First-principles data

compound, symmetry, functional, K_0 [GPa]
Sc3CoGa3Sn2, P-62m, PBEsol, 87
BiSc6Se5, C2/m, r2SCAN, 82
Cs2PbO3, Cmcm, r2SCAN, 42
Pt5Ag7, Pm, r2SCAN+D4, 167
Ni3Ag3Ga2, Pmmm, MACE-MPA-0 (machine-learned potential), 120
Ga2CrSbO8, Cmmm, r2SCAN+U, 222
LaPtPdAl2, P4/nmm, PET-OMat-S (machine-learned potential), 104
AgZn2, P-3m1, HSE06, 82
C6H6AgLiN4, P21/c, r2SCAN+rVV10, 12
PtAgIr6, P4/mmm, HSE12s, 329
TaOs4Al3, I4/mmm, r2SCAN, 271
zinc blende Sn0.5Ge0.5, -, PBEsol, 52